Computed values

When LaIrSi2 (space group #63) is calculated with DFT (PBE), the total magnetic moment is 0.00 μB/formula unit.